formula, space group, system, functional, result
tetragonal AlAs4Sn2Zn, "I-42m, tetragonal", -, r²SCAN+rVV10, V/N 25.9 Å³/atom
(101) tetragonal Cu3Ti2 surface, "P4/nmm, tetragonal", a half layer of Cu termination above TiCu, r2SCAN, "Ti magnetic moment (topmost sites, within atomic spheres) 0.02 μ_B"